First-principles data

Task: estimate the r2SCAN result for NaSbP2S6 (space group P21) (remark: signs depend on the cell's orientation).
Answer: second-order nonlinear coefficient d22 39.4 pm/V, second-order nonlinear coefficient d16 6.40 pm/V, second-order nonlinear coefficient d14 -3.91 pm/V and second-order nonlinear coefficient d23 1.63 pm/V